DFT results

With PET-OMat-S (machine-learned potential), we obtain for ordered PbCdSn2Te0.5S3.5 [#8] a conventional cell volume of 863.5 Å³ and a number of atoms in the cell of 32.
Calculations on In6AlP7 [#160] with GGA-PBE yield a conventional cell volume (hexagonal axes, Z = 3) of 1075 Å³.
Calculations on NbNiSi [#62] with r²SCAN yield a conventional cell volume (12 atoms) of 160.7 Å³.
Calculations on K3Ba2WO6 [P-1] with r²SCAN+U yield a conventional cell volume (12 atoms) of 215.2 Å³.